Simulation summary

TiPtSi (space group P6_3mc) by PBEsol -> unit cell volume 90.07 Å³, number of formula units Z 2, volume per atom 15.01 Å³